crystal & space group & theory & hyperbolic window width [eV] & mean interband ε″ (800–2500 nm) \\
\hline
tetragonal BaTiIr & P4/nmm, tetragonal & r2SCAN & 0.00 & 21 \\